| formula | symmetry | method | absorption of a small sphere in water (400 to 700 nm) [μm²/μm³] | absorption of a small sphere in water (700 to 1350 nm) [μm²/μm³] |
|---|---|---|---|---|
| ZnTi3 | Pm-3m, cubic | r²SCAN | 15 | 4.3 |
| Zn5AgIr2Mg2 | P4/mbm, tetragonal | r²SCAN | 20 | 4.5 |